Crystal, Space group, Functional, Permittivity at 633 nm (ε1), Permittivity at 633 nm (ε2)
hexagonal GaNbRh, "P63/mmc, #194", r2SCAN, -2.1, 25
La2Ni4AlSi, P-3m1, r2SCAN, -4.3, 16